SrPbP (P4/nmm), at a pressure of 3 GPa by DFT-PBEsol → lowest zone-centre optic mode frequency (negative when imaginary) 39.26 cm⁻¹
Sc2NiAg (P4/mmm) by PET-OMat-S (machine-learned potential) → lowest zone-centre optic mode frequency (negative when imaginary) 97.89 cm⁻¹
K2BrCl (Cmmm) by DFT-r2SCAN → lowest zone-centre optic mode frequency (negative when imaginary) 14.20 cm⁻¹, average ε_∞ 1.890, mean long-wavelength refractive index 1.375
SnGe2Si2 (R3m) by DFT-PBEsol → lowest zone-centre optic mode frequency (negative when imaginary) 42.67 cm⁻¹